As2Te2S [R-3m]
functional: PBEsol, with the gap widened to HSE06's
electronic permittivity with the gap widened to HSE06's: 27.3
static permittivity with the gap widened to HSE06's: 115.4

CdZnTe2 [I-42d], carriers: electrons
functional: PBEsol, with the gap widened to HSE06's
electronic permittivity with the gap widened to HSE06's: 7.4
static permittivity with the gap widened to HSE06's: 10.5

rock salt MgS, carriers: holes
functional: PBEsol, with the gap widened to HSE06's
electronic permittivity with the gap widened to HSE06's: 4.9
static permittivity with the gap widened to HSE06's: 14.3

Zn4GeO6 [P3], carriers: electrons
functional: PBEsol, with the gap widened to HSE06's
electronic permittivity with the gap widened to HSE06's: 3.3
static permittivity with the gap widened to HSE06's: 9.0

RuBr2 [P-3m1], carriers: holes
functional: PBEsol, with the gap widened to HSE06's
electronic permittivity with the gap widened to HSE06's: 7.1
static permittivity with the gap widened to HSE06's: 7.5

SrZn2O3 [Pmn21], carriers: electrons
functional: PBEsol, with the gap widened to HSE06's
electronic permittivity with the gap widened to HSE06's: 3.7
static permittivity with the gap widened to HSE06's: 11.8